At the DFT (r2SCAN) level, rhombohedral Ca₃Mg₂Ni₁₃ intermetallic (space group #166) shows a Ca 3d PDOS at EF (states/eV/Ca atom) of 0.21 and a Ni 3d PDOS at EF (states/eV/Ni atom) of 0.77. At the AFQMC on cohesion (with the RPA's size correction) level, tetragonal BaAgTeF (space group #129) shows a cohesive energy from auxiliary-field quantum Monte Carlo of 4.162 eV/atom and a proportion of the cohesion energy arising from correlation effects of 35 %. According to MACE-MPA-0 (machine-learned potential), tetragonal AgCuAlInSe₄ (space group #82) has a G_VRH of 15.90 GPa, a Hill Young's modulus EH of 43.17 GPa, a single-crystal elastic constant C11 of 61.60 GPa, a single-crystal elastic constant C12 of 45.94 GPa, a single-crystal elastic constant C13 of 43.69 GPa and a single-crystal elastic constant C33 of 66.20 GPa. According to r2SCAN+U, monoclinic Ca₂NbVO₆ (calcium niobium vanadium oxide) (space group #14) has an occupation n_4d per Nb atom of 2.6, a normalized first moment of the occupied Nb 4d projected density of states about the VBM of -5.47 eV, an occupation n_3d per V atom of 3.1, a normalized first moment of the occupied V 3d projected density of states about the VBM of -2.43 eV, an occupation n_2p per O atom of 5.1 and a normalized first moment of the occupied O 2p projected density of states about the VBM of -3.98 eV. At the hybrid DFT (HSE06) level, v_Ca in orthorhombic Sr₅CaAl₂O₈F₂ (space group #42) shows a (+/-) level relative to the valence band maximum of 0.62 eV, a (+/-) level's depth below the conduction band minimum of 5.37 eV, a (-/2-) level relative to the valence band maximum of 0.84 eV and a (-/2-) level's depth below the conduction band minimum of 5.16 eV. According to HSE12, tetragonal K₂HgGeSe₄ (space group #121) has a calculated smallest valence-to-conduction band gap at the same k-point of 2.937 eV. According to r2SCAN + SOC, triclinic Li₃Cr₂TiO₆ (lithium chromium titanium oxide) (space group #2) has a Cr orbital moment for magnetization along [−0.03 1 −0.45] of -0.024 μB, a Ti orbital moment for magnetization along [−0.03 1 −0.45] of -0.012 μB, a Cr orbital moment for magnetization along [0.13 0.73 1] of -0.022 μB and a Ti orbital moment for magnetization along [0.13 0.73 1] of -0.009 μB. According to GLLB-SC, orthorhombic Pb₃STe₂ (space group #71) has a calculated energy gap of 1.17 eV. According to DFT (r2SCAN), orthorhombic LaY₃Pd₂ intermetallic (space group #26) has an interband ε2 at 0.5 eV of 79, an interband ε2 at 0.75 eV of 39, an interband ε2 at 1 eV of 22, an interband ε2 at 1.25 eV of 23, an interband ε2 at 1.5 eV of 22 and an interband ε2 at 2 eV of 16. At the DFT (r2SCAN) level, hexagonal MgHf₄InC₂ (magnesium hafnium indium carbide) (space group #187) shows a volume-normalised absorption cross-section of a small spherical particle in water over 400–700 nm of 18 μm²/μm³ and a volume-normalised absorption cross-section of a small spherical particle in water over 700–1350 nm of 5.9 μm²/μm³. At the DFT-PBEsol level, orthorhombic Li₃ClI₂ (space group #44) ((001) plane strained biaxially by +1.5%, remaining dimensions unchanged) shows a lowest optical phonon frequency at Γ (imaginary shown as negative) of 43.00 cm-1, a relative permittivity εr (electronic contribution, averaged over directions) of 3.087 and a long-wavelength refractive index n∞ averaged over polarisation directions of 1.757. At the r2SCAN+rVV10 level, rhombohedral ordered BaTe₀.₅S₀.₅ (space group #166) (for T = 300 K) shows a median heat-carrier MFP of 25 nm, a median heat-carrier speed of 1.7 km s⁻¹ and a median lifetime of heat-carrying phonons of 14 ps. At the r2SCAN+rVV10 level, C12H10Cl2N2 (space group P-1) shows a hole effective mass at 12 degrees from the direction perpendicular to the bc plane of 2.7 m₀, a hole effective mass mh* at 9° from [010] of 8.6 m₀ and a hole mass 5° off the ab-plane normal of 23 m₀. At the DFT-PBEsol level, rhombohedral Rh₃Cu₂ intermetallic (space group #166) shows a volume of 12.8 Å3/atom. At the DFT (r2SCAN) level, Cu(NO3)2 (space group Pmn21) shows a mean on-site interatomic force constant (IFC) for Cu of 197 N/m, a mean on-site interatomic force constant (IFC) for N of 923 N/m and a mean on-site interatomic force constant (IFC) for O of 394 N/m. According to DFT (r2SCAN), orthorhombic Ta₄PtC₂ (tantalum platinum carbide) (space group #63) has an E_f of -0.68 eV/atom. At the r2SCAN+U+rVV10 level, monoclinic CsCoRuCl₆ (cesium cobalt ruthenium chloride) (space group #5) shows an avg. spin mag. moment per Co (own + induced) of 3 μB and an avg. spin mag. moment per Ru (own + induced) of 1 μB. At the PBEsol+DMFT at 600 K, paramagnetic level, Cr3GaN (space group P-4m2) shows a DMFT quasiparticle mass enhancement m*/mb of 3.47, a Sommerfeld constant per formula unit calculated within DMFT of 47.4 mJ/(mol K²), an instantaneous local moment (DFT+DMFT) of 2.731 μB, a long-time local moment from DMFT of 1.88 μB and a DMFT gap in the paramagnetic phase of 0.0 eV. According to DFT (r2SCAN), monoclinic Cu₃In₂AlO₆ (copper indium aluminum oxide) (space group #12) has a volume of 12.3 Å3/atom. At the DFT (LDA) level, Fe2CoNi9 (space group P4/mmm) shows an E_f of -0.03 eV/atom. At the r2SCAN+rVV10 level, Pb2Se5 (space group P1) shows a calculated direct band gap of 0.57 eV and a calculated band gap in the presence of spin-orbit coupling of 0.20 eV. According to DFT (r2SCAN), VO(AsO4) (space group P21/c) has an occupation n_3d per V atom of 2.9, a normalized first moment of the occupied V 3d projected density of states about the VBM of -3.23 eV, an occupation n_4s per As atom of 0.5, a normalized first moment of the occupied As 4s projected density of states about the VBM of -8.40 eV, an occupation n_4p per As atom of 1.1 and a normalized first moment of the occupied As 4p projected density of states about the VBM of -4.70 eV. According to DFT (r2SCAN), Pt6Ge5 (space group P21/m) has a minimum Pt–Ge interatomic distance of 2.41 Å. At the r2SCAN+rVV10 level, Ti₂InN(0001) (P6₃/mmc)/LaTaO₄(100) (P2₁/c), lattice match 2 (remark: this method failed a lab check: work of separation) shows a work of separation of 1.95 J m⁻². According to DFT (r2SCAN), monoclinic RbAlTi₂O₆ (rubidium aluminum titanium oxide) (space group #15) has a hole effective mass at 10 degrees from the direction perpendicular to the bc plane of 3.1 m₀, a hole eff. mass (b direction) of 5.8 m₀ and a mh at 10° to [001] of 7.8 m₀. According to r2SCAN+rVV10, monoclinic Hg₃(SeO₄)(TeO₃)₂ (space group #4) has a principal EFG component Vzz at the Se site of 1.15 ×10²¹ V/m² and a (Vxx − Vyy)/Vzz at the Se site of 0.69. According to r2SCAN with HSE06 band edges, v_Ga in alpha-Ga₄GeO₈ (space group #12) (Wyckoff 4i, x = 0.46, y = 0, z = 0.28, growth conditions giving the defect its lowest formation energy) has a formation energy at the VBM for charge state +3 of 2.60 eV, a formation energy at the VBM for charge state +2 of 3.16 eV, a formation energy at the VBM for charge state +1 of 4.12 eV, a formation energy at the VBM for charge state -2 of 8.75 eV and a formation energy at the VBM for charge state -3 of 11.42 eV. At the DFT (r2SCAN) level, TiRu3O8 (space group Immm) (at 300 K) shows a third-order anharmonic force in classically sampled thermal configurations as a percent of the harmonic force of 14, a percentage contribution of four-phonon processes to the scattering of heat-carrying phonons of 7 and a coherence contribution to lattice thermal conductivity in percent of 2. At the DFT (r2SCAN) level, tetragonal Sc₂PdAl intermetallic (space group #123) shows a real relative permittivity (n² − k²) at 633 nm of -1.2 and an ε″(633 nm) of 14. According to r2SCAN with HSE06 band edges, S_Ga in triclinic Lu₅GaS₉ (lutetium gallium sulfide) (space group #2) (Δμ at the growth limit of lowest defect ΔHf) (remark: further charges may be stable) has a formation energy with the Fermi level at midgap of 1.89 eV. At the DFT (r2SCAN) level, rhombohedral Ac₆UO₁₂ (actinium uranium oxide) (space group #148) shows a formation energy relative to the convex hull of 0.0 meV per atom, an atomisation energy per atom of 6.87 eV/atom, a crystal density of 8.55 g/cc and a ΔEf with SOC of -3.681 eV/atom. At the hybrid DFT (HSE06) level, Se_As in monoclinic AuAsOS (space group #4) (site at 0.45 0.39 0.7, multiplicity 2, Wyckoff letter a) shows a (+/0) level relative to the valence band maximum of 1.03 eV, a (+/0) level's depth below the conduction band minimum of 1.84 eV, a (0/-) level relative to the valence band maximum of 1.30 eV and a (0/-) level's depth below the conduction band minimum of 1.57 eV.